First-principles data

Calculations on BiSb3Se2Te4 in Cm, #8 with PBE+D4 yield a volume of the unit cell (Z = 2) of 613.7 Å³.

With PBEsol, we obtain for NaLi2P in Fm-3m a unit cell volume (16 atoms) of 238.9 Å³.

With r²SCAN, we obtain for Au2ZnGeS2Se2 in Fmm2 a volume of the conventional unit cell of 729.1 Å³ and a number of atoms in the cell of 32.

With PET-OMAD-S (machine-learned potential), we obtain for chalcopyrite ZnGeAs2 a unit cell volume (Z = 4) of 358.9 Å³ and a volume per atom of 22.43 Å³.

With PET-OMat-S (machine-learned potential), we obtain for Zn3PbS4 in P-43m, #215 a unit cell volume of 190.2 Å³, a number of formula units Z of 1 and a volume per atom of 23.77 Å³.

With r²SCAN, we obtain for Tl8RhLa2 in P4/mmm, #123 a conventional cell volume (11 atoms) of 296.7 Å³.

Calculations on LaYV2O8 in I-4 with PET-OMAD-S (machine-learned potential) yield a volume of the unit cell of 300.5 Å³, a number of atoms in the cell of 24 and a volume per atom of 12.52 Å³.

Calculations on Al4NiPt2Rh in Cmmm, #65 with PET-OMat-S (machine-learned potential) yield a unit cell volume of 220.0 Å³ and a number of atoms in the cell of 16.

Calculations on TaTiGe in P4/nmm, #129 with r²SCAN yield a volume of the unit cell (6 atoms) of 102.2 Å³.

Calculations on Sn2CdPbSb4 in I-4, #82 with PBEsol yield a volume of the conventional unit cell (Z = 2) of 594.6 Å³.

With r²SCAN, we obtain for Ti3ScN4 in Cmmm, #65 a conventional cell volume of 158.1 Å³ and a number of formula units Z of 2.

With rMS-RPBEl, we obtain for FeAs3O7 in C2221 (remark: not the ground state; doubtful) a unit-cell volume of 509.2 Å³ and a number of atoms in the cell of 44.